Ti$_{3}$SnN (space group Cmcm) | r2SCAN meta-GGA | elastic constant (C11): 248 GPa | elastic constant (C12): 95.0 GPa | elastic constant (C13): 118 GPa | elastic constant (C22): 178 GPa | elastic constant (C23): 124 GPa | elastic constant (C33): 256 GPa